Cu₆TaNbS₈ [P4̄m2, #115], (100)-oriented surface | r2SCAN meta-GGA | surface energy σ 0.65 J/m2
AgNbN2 [R-3m] | r2SCAN+rVV10 | average volume per atom 13.3 Å³ per atom
In₂TeSe [R3̄m, #166], (112̄0)-oriented surface, 4.2-Å-thick slab | DFT (PBEsol) | vacuum work function 4.83 eV
Na₄Ni₃AuF₁₂ [P2₁/c, #14] | r2SCAN meta-GGA | maximum altermagnetic spin splitting 0.17 eV | average altermagnetic spin splitting 0.019 eV | energy of the lowest non-altermagnetic order relative to the lowest altermagnetic order 13.2 meV per magnetic atom
Sc₃WN₅ [P1̄, #2] | r2SCAN meta-GGA | mass density 5.93 g/cc | cohesive energy 6.44 eV atom⁻¹
SrMg₂IrGa [P4/mmm, #123] | r2SCAN meta-GGA | Re(ε) at 633 nm 9.2 | optical dielectric constant (imaginary part, 633 nm) 9.6
Ni₂VTe₃ [P2₁/m, #11] | r2SCAN+rVV10 | largest on-site spin moment (sphere-integrated) 1.23 Bohr magnetons
Sr₂Mg₁₂Pd₇ [P6̄, #174] | r2SCAN meta-GGA | product of resistivity and electron mean free path along the least favourable axis 24.2 ×10⁻¹⁶ Ω m²